Computed values

Crystal; Symmetry; Case; Method; Remark; Result
ordered In0.5Ga0.5F2; C2/c; -; r2SCAN shifted to the HSE06 gap; -; "refractive index at long wavelengths 1.85; electronic permittivity 3.42; refractive index at 589 nm 1.93; birefringence at long wavelengths 0.185; birefringence at 589 nm 0.269; Abbe number 13"
Co3Ge2; R-3m; -; PBEsol; -; energy of formation -0.23 eV/atom
amorphous Ga0.8B0.2O1.09N0.27 on top of 4H-SiC; -; -; r2SCAN with hybrid band edges; a learned potential made the glass; hole barrier 1.614 eV
TaK2RbTe4; I-42m; -; r2SCAN+rVV10; -; "energy above hull 26 meV/atom; cohesive energy 3.56 eV/atom; density 4.54 g/cm³; formation energy with spin-orbit coupling -0.926 eV/atom"
Al4Cu3W; Cmmm; -; PBEsol; -; lowest optical phonon at the zone centre (negative if imaginary) 93.95 cm⁻¹
melt-quenched amorphous GeSbTe (atomic ratio Ge:Sb:Te = 15:8:77); -; -; r2SCAN with HSE06's shift; a learned potential made the glass; refractive index at 1550 nm 4.714
GaCuHf2; Fm-3m; -; LDA; -; calculated band gap 0.00 eV
Zr4P3S; R-3m; substitutional niobium impurity at the zirconium site (next to 6 P), 1 in 16; PBEsol; doubtful: the cells may differ in a second way, such as a distortion that only some of them made, so their differences needn't come from the stated change; density of states within about 0.4 eV of the Fermi level 0.446 states/eV per atom
V4ZnC2S; P-6m2; -; r²SCAN; -; "field gradient Vzz (Zn) -6.78 ×10²¹ V/m²; field gradient's asymmetry (Zn) 0.00; quadrupole coupling size (Zn) 20.0 MHz; highest NQR line (Zn) 6.00 MHz; field gradient Vzz (C) 0.38 ×10²¹ V/m²; field gradient's asymmetry (C) 0.00"
melt-quenched amorphous Zr32.2Sr1.7O66.1; -; -; r2SCAN+rVV10; a learned potential made the glass; density 5.50 g/cm³
TiS2; P63mc; sheet, 2 layers; rVV10; -; cleavage energy 0.42 J/m2
(010)-oriented Hg2CdS2Se surface; Cmc21; 7.3 Å film; PBEsol+D3(BJ); -; surface ionization energy 5.48 eV
Pt4HgCu5; P4/mmm; -; PET-OMat-S (machine-learned potential); -; lowest optical phonon at the zone centre (negative if imaginary) 34.31 cm⁻¹
CsPbIBr2; P4/mbm; -; r2SCAN+rVV10; -; "mean Bader charge (Cs) 0.86 e; mean Bader charge (Pb) 1.14 e; mean Bader charge (I) -0.63 e; mean Bader charge (Br) -0.68 e"
Ru9WTa2; P4/mmm; neutral antisite tungsten on the ruthenium sublattice (site 1 of 4), 48-atom cell, from the pure elements; PBEsol; -; defect formation energy 0.67 eV
Gd3O(CO3)3(OH); R3; -; HSE06; -; "calculated least direct gap 6.67 eV; density 5.56 g/cm³; energy above competing phases 43 meV/atom"